In the lab, AuI (P42/ncm) shows a formation enthalpy of 0 eV/atom (298 K). Within r2SCAN+rVV10, AuI (gold monoiodide) [P-31m] is found to have an enthalpy of formation of 0.01 eV atom⁻¹. La2Cu11Zn6 [R-3m] was studied in DFT (r2SCAN), where its enthalpy of formation equals -0.17 eV atom⁻¹. Within DFT-PBEsol, Ca2Mg4Zn5 [Ibam] is found to have an enthalpy of formation of -0.12 eV atom⁻¹. Within DFT (r2SCAN), Cs3NaSe2 [Cmcm] is found to have an enthalpy of formation of -1.20 eV atom⁻¹. CsYZnSe3 [Cmcm] was studied in r2SCAN+rVV10, where its enthalpy of formation equals -1.67 eV atom⁻¹. Na4Pt4AgSn [C2] was studied in DFT (r2SCAN), where its enthalpy of formation equals -0.26 eV atom⁻¹. Within DFT (r2SCAN), Ti2Nb3Ge3 [P3] is found to have an enthalpy of formation of -0.59 eV atom⁻¹. Within r2SCAN+U, Cu2CoO4 [Fd-3m] is found to have an enthalpy of formation of -0.92 eV atom⁻¹. Within r2SCAN+rVV10, PdAs2 (palladium diarsenide) [Pa-3] is found to have an enthalpy of formation of -0.36 eV atom⁻¹. Na2ZnCl4 (sodium tetrachlorozincate) [I-4] was studied in r2SCAN+rVV10, where its enthalpy of formation equals -1.76 eV atom⁻¹. Within DFT (r2SCAN), Rb2Sn(BO3)2 [R-3m] is found to have an enthalpy of formation of -2.27 eV atom⁻¹. Experimentally, Ca2SiO4 (Pnma) has a formation enthalpy of -2315.2 kJ/mol (γ (olivine), 298 K). α′H-C2S was studied in DFT (r2SCAN), where its enthalpy of formation equals -3.29 eV atom⁻¹. Within r2SCAN+U, CsCr2F11 [I222] is found to have an enthalpy of formation of -2.47 eV atom⁻¹. Li2BaPbF6 [Fm-3m] was studied in DFT (r2SCAN), where its enthalpy of formation equals -3.28 eV atom⁻¹. Within DFT-PBEsol, BAl2PAs2 [P3m1] is found to have an enthalpy of formation of -0.17 eV atom⁻¹. As measured, SiC (phase not stated) has a formation enthalpy of -15.2 kcal/mol. Within revPBE+D3(BJ), 27R-SiC [R3m] (remark: doubtful: it includes the strain energy of another functional's geometry) is found to have an enthalpy of formation of -0.36 eV atom⁻¹.